Computed values

AgGaLa2S5 [Cmc21, #36] by r2SCAN + spin-orbit coupling (remark: The undoped crystal's own electrons and holes change the coefficient by 10 μV/K or more up to 10¹⁸ per cm³ at 900 K, and the second set's often at heavier doping and lower temperature too. Those values hang on the gap, and on giving electrons and holes the same relaxation time. r2SCAN usually makes a gap too narrow. HSE06 gives these bands a gap of 2.11 eV) => ratio of electrical conductivity to relaxation time at 900 K without doping 0.0019 ×10¹⁸ per Ω m s